Computed values

Ag2BiO4 in I41/a
functional: r²SCAN
remark: the magnetic order is undecided
magnetic moment: 0.39 μB/formula unit

HfVO4 in Pc
functional: RPBE
remark: another spin order may be lower
total spin moment: 1.00 μB/formula unit

Rb3GaAs2 in Ibam
functional: r²SCAN
net moment: 0.00 μB/formula unit

Cs2NaMnH6 in P-3m1
functional: v2-sregTM
remark: another spin order may be lower
net magnetic moment: 2.00 μB per formula unit

La3CoO6 in Cmc21
functional: r2SCAN+U
total magnetic moment: 4.0 μB/formula unit

Tl8Sn8SbP7S32 in P1
functional: HSEsol
net magnetic moment: 0.00 μB per formula unit

Sr2Cu2ZrS5 in C2/m
functional: r2SCAN+rVV10
net moment per formula unit: 0.00 μB

Mn3Se4 in Fd-3m
functional: HSE06
remark: not the ground state
total magnetic moment: 13.00 μB per formula unit